The (001) facet of monoclinic KAsF₆ (C2/m) (12.6 Å thick film) was studied in HSE06 hybrid DFT, where its calculated band gap equals 8.3 eV.

Within r2SCAN meta-GGA, monoclinic K₂Ni₂US₄ (C2/m) is found to have a Ni atomic magnetic moment μ(Ni) of 0.80 μ_B and a U atomic magnetic moment μ(U) of -1.68 μ_B.